Calculated properties

We ran PET-OMAD-S (machine-learned potential) on SnPbSi in P3m1 and found that its unit cell volume (Z = 4) is 315.1 Å³. When V2Cu5O10 in P21/c is calculated with r2SCANh, the unit cell volume is 790.8 Å³, the number of atoms in the cell is 68 and the volume per atom is 11.63 Å³. When δ-LiV2O5 in Cmcm is calculated with HSE06+D3, the unit cell volume (Z = 4) is 386.9 Å³. We ran N12 on NH4At in Imm2 and found that its unit cell volume (Z = 2) is 217.3 Å³. We ran rev-vdW-DF2 on In4GeTe7 in P-3m1 and found that its unit cell volume is 364.2 Å³, its number of atoms in the cell is 12 and its volume per atom is 30.35 Å³. We ran GGA-PBEsol on Ta2Nb3VC3 in P3m1 and found that its unit cell volume is 119.2 Å³ and its number of formula units Z is 1. We ran WC on InAgCs4H8 in Cmmm and found that its unit cell volume is 696.4 Å³, its number of formula units Z is 2 and its volume per atom is 24.87 Å³. When Ni2PdSi2 in I4/mmm is calculated with SevenNet-l3i5 (machine-learned potential), the unit cell volume is 130.0 Å³ and the number of atoms in the cell is 10. We ran r²SCAN on TaO2Br in Im-3 and found that its unit cell volume is 1026 Å³, its number of atoms in the cell is 48 and its volume per atom is 21.38 Å³. When CdAgSb in F-43m is calculated with r2SCAN+rVV10, the unit cell volume (Z = 4) is 284.6 Å³ and the volume per atom is 23.72 Å³. We ran GFN1-xTB (tight binding) on wurtzite InN in P63mc and found that its unit cell volume (Z = 2) is 69.66 Å³. When PbCd2STe2 in P3m1 is calculated with r²SCAN, the unit cell volume (Z = 1) is 208.7 Å³. We ran HSE on Ag2AsGaO4 in P-3m1 and found that its unit cell volume is 104.9 Å³ and its number of atoms in the cell is 8. When Pd8InGa2 in Immm is calculated with r²SCAN, the unit cell volume is 341.7 Å³ and the number of atoms in the cell is 22. We ran Stillinger-Weber (force field) on Zn4HgTe5 in R3m and found that its unit cell volume (hexagonal axes, 30 atoms) is 881.2 Å³. We ran PET-OMAD-S (machine-learned potential) on Na8Se3O in Pm-3m and found that its unit cell volume (12 atoms) is 273.4 Å³. When In2Ni3Ge in P6/mmm is calculated with r2SCAN+rVV10, the unit cell volume (Z = 1) is 95.14 Å³. When GaPd2Ca in Pnma is calculated with revTPSS, the unit cell volume (Z = 4) is 290.9 Å³ and the volume per atom is 18.18 Å³. When Sr7In3O2 in I4/mmm is calculated with r²SCAN, the unit cell volume is 763.4 Å³ and the number of formula units Z is 2. When NaLiBa2Nb4O12 in I4/mmm is calculated with GGA-PBEsol (remark: doubtful: the cell may not be fully relaxed), the unit cell volume is 515.2 Å³ and the number of atoms in the cell is 40. When TiZrGeS6 in P3m1 is calculated with LDA, the unit cell volume is 168.2 Å³ and the number of atoms in the cell is 9. When KNaC2 in Pnma is calculated with r²SCAN, the unit cell volume is 305.9 Å³ and the number of atoms in the cell is 16. We ran r²SCAN on ScMoTcRu in F-43m and found that its unit cell volume (Z = 4) is 246.7 Å³ and its volume per atom is 15.42 Å³. When ReGa2FePr2Sr2O12 in C2/c is calculated with r²SCAN, the unit cell volume is 959.2 Å³ and the number of atoms in the cell is 80.